First-principles data

DFT (r2SCAN) gives La6CoNiAg2 (R-3, rhombohedral) a magnetic moment of 0.00 μB/atom.